Computed values

* Ca2Cu2US5 [C2/m]: HSE calculated band-gap energy 1.6 eV
* orthorhombic Ta₃CaN [No. 63]: r²SCAN ρ 11.61 g cm⁻³, mean nearest-neighbor separation 2.298 Å, cell length a 2.967 Å, cell parameter along the b axis 12.01 Å, c lattice constant 9.588 Å, average Ca-site bond length (8 nearest neighbors) 3.040 Å
* orthorhombic CaAg₂Bi₂ [No. 63]: r2SCAN+rVV10 ratio of absorption cross-section to particle volume for a small sphere suspended in water at wavelengths of 400 to 700 nm 22 μm²/μm³, ratio of absorption cross-section to particle volume for a small sphere suspended in water at wavelengths of 700 to 1350 nm 4.5 μm²/μm³
* Na2PtSe2 [Cmc21], +2.4% uniaxial strain along [010], other dimensions held: r²SCAN E_strain 1.881 meV per atom, uniaxial tensile stress (negative in compression) 1.075 GPa
* gamma-Cu₃Sn, at 12 GPa: AM05 calculated band-gap energy 0.0 eV [experimental value: Cu3Sn (phase not stated) at ambient pressure: band gap = 0 eV (a metal, no gap)]
* hexagonal LaYIn [No. 194]: r²SCAN compression modulus 47 GPa
* monoclinic Ba₅Bi₂O₁₀ [No. 9]: r²SCAN ratio of bulk to shear moduli (K/G) 2.12, speed of longitudinal sound waves 3.77 km/s, S-wave velocity VS 2.03 km/s, Debye velocity 2.26 km/s, Debye temperature TD 255 K, minimum phonon thermal conductivity 0.62 W/mK
* orthorhombic Tm₅Si₂Sb₂ [No. 64]: r²SCAN average partial charge on thulium by Bader partitioning 1.50 e, average partial charge on silicon by Bader partitioning -1.99 e, average partial charge on antimony by Bader partitioning -1.75 e